First-principles data

Cu2ZnGeTe4 [I-42m]; HSE06; conventional cell volume (Z = 2): 440.1 Å³
Ga2BiAs [I-42d, #122]; r2SCAN+rVV10; conventional cell volume (Z = 4): 425.8 Å³; volume per atom: 26.61 Å³
half-Heusler MgNiBi; r2SCAN; conventional cell volume (Z = 4): 238.3 Å³
Nb3VB8 [P6/mmm, #191]; r2SCAN; conventional cell volume: 106.4 Å³; number of atoms in the cell: 12
simple cubic elemental bismuth [Pm-3m, #221]; LDA; conventional cell volume (1 atom): 32.62 Å³
cobalt monogermanide (CoGe) [Pnma, #62]; HSE06; conventional cell volume: 100.4 Å³; number of atoms in the cell: 8
Al3P2As [I-4m2]; r2SCAN+D4; conventional cell volume (12 atoms): 252.5 Å³
PtAg [P63/mmc, #194]; r2SCAN; conventional cell volume: 64.16 Å³; number of atoms in the cell: 4
In3GaAs4 [P-43m, #215]; r2SCAN+rVV10; conventional cell volume: 229.9 Å³; number of formula units Z: 1
GaAlP2 [P3m1, #156]; PBE; conventional cell volume: 83.29 Å³; number of formula units Z: 1; volume per atom: 20.82 Å³
HfPt4 [I4/m]; HSE06; conventional cell volume (10 atoms): 160.6 Å³
TiIrO3 [R3c, #161]; MACE-MPA-0 (machine-learned potential); conventional cell volume (hexagonal axes): 318.4 Å³; number of formula units Z: 6
VRuCo2 [P4/mmm, #123]; PET-OMat-S (machine-learned potential); conventional cell volume: 47.22 Å³; number of atoms in the cell: 4
Li3BiO4 [I-43m, #217]; r2SCAN; conventional cell volume: 653.9 Å³; number of formula units Z: 8
Cr4ZnSb4Te [R3m, #160]; r2SCAN; conventional cell volume (hexagonal axes, 60 atoms): 1352 Å³; volume per atom: 22.53 Å³
LaSe2 [Immm]; PET-MAD-S 1.6 (machine-learned potential); conventional cell volume (Z = 4): 356.5 Å³; volume per atom: 29.71 Å³